orthorhombic Al₂GeO₅ [Pnnm], conduction electrons | r2SCAN + spin-orbit coupling | Seebeck coefficient (1e+18 cm⁻³ doping, 600 K): -473 μV K⁻¹ | Seebeck coefficient (1e+19 cm⁻³ doping, 600 K): -278 μV K⁻¹ | Seebeck coefficient (1e+20 cm⁻³ doping, 600 K): -110 μV K⁻¹
monoclinic K₃Ni₂PaO₆ [C2/m] | r2SCAN+U shifted to the HSE06 gap | RI (λ = 589 nm, ⊥ ab plane): 1.85 | n (E ∥ b, λ = 589 nm): 1.94 | index of refraction along a at a wavelength of 589 nm: 1.94
tetragonal SrCaMo₂O₈ [I4̄m2] | r²SCAN | phonon free energy at 50 K: 66 meV per atom | phonon free energy at 100 K: 63 meV per atom | phonon free energy at 200 K: 51 meV per atom | phonon free energy at 298 K: 30 meV per atom | phonon free energy at 600 K: -69 meV per atom | phonon free energy at 1000 K: -256 meV per atom
hexagonal IrCuGa [P6̄m2] | r²SCAN | ħω_p: 6.04 eV | r.m.s. Fermi speed: 7.76 ×10⁵ m/s | ρ_0λ product: 10.8 ×10⁻¹⁶ Ω m² | lowest plasma frequency ω_p: 5.25 eV | maximum plasma frequency: 6.40 eV | ρ_0λ along the best axis: 10.3 ×10⁻¹⁶ Ω m²
monoclinic K₂LaNpTe₄ [P2/m] | r2SCAN+rVV10 shifted to the HSE06 gap | refractive index approximately perpendicular to (001) at a wavelength of 589 nm: 2.49 | n (E ∥ b, λ = 589 nm): 3.02 | refractive index at 589 nm for light polarized at 7° to a: 3.16
monoclinic Pd₈Ge₂Te [C2/m] | r²SCAN | reflectance at 450 nm: 49 % | reflectance at 550 nm: 53 % | reflectance at 633 nm: 57 % | reflectance at 650 nm: 58 %
a-(La₂O₃)₀.₉₀₅(HfO₂)₀.₀₉₅ | r2SCAN with HSE06's shift (remark: a learned potential made the glass) | calculated Tauc gap: 4.84 eV | n (λ = 633 nm): 2.100
Zn₀.₉₃₃Sn₀.₀₆₇O [P6₃mc], chemically disordered alloy | r²SCAN (remark: The cell didn't keep the structure that is given, since its atoms moved up to 1.1 Å from their sites, so its values are those of a distorted form; The semilocal gap was 0.29 eV narrower at other k-points than at the end members' valleys, so the gap is too wide by about that) | avg. interatomic distance for bonded Zn–O pairs: 1.98 angstrom | avg. interatomic distance for bonded Sn–O pairs: 2.28 angstrom